| Formula | Space group | Method | ρλ product along the least favorable axis [×10⁻¹⁶ Ω m²] |
|---|---|---|---|
| In4Bi3 | R-3 | r2SCAN+rVV10 | 27.3 |
| HfNb$_{14}$Zr | #65 | DFT-r2SCAN | 8.35 |